DFT results

trigonal Ba3 Nb2 O9 Zn1 in P-3m1
functional: r²SCAN
enthalpy of formation: -3.02 eV atom⁻¹